[r2SCAN+rVV10] CdMg3ZnS2Te3 in Cm: volume of the unit cell = 560.1 Å³, number of formula units Z = 2
[r2SCAN+rVV10] SrPbSnF6 in Aem2, No. 39: volume of the unit cell (36 atoms) = 577.4 Å³
[r2SCAN+U] Ba2MnTaO6 in I4/mmm, No. 139: volume of the unit cell (Z = 2) = 269.4 Å³
[HISS] CaCd in Pnma: volume of the unit cell = 247.9 Å³, number of formula units Z = 4, volume per atom = 30.99 Å³
[SevenNet-0 (machine-learned potential)] Sr2CuTeO6 in I4/m: volume of the unit cell (Z = 2) = 261.0 Å³
[r2SCAN+rVV10] Ga4Se3S in Cm, No. 8: volume of the unit cell = 761.9 Å³, number of formula units Z = 4
[r2SCAN] WAl in Cmcm, No. 63: volume of the unit cell (8 atoms) = 121.2 Å³, volume per atom = 15.15 Å³
[OFR2] PtAuIn2 in P-3m1, No. 164: volume of the unit cell (Z = 1) = 84.03 Å³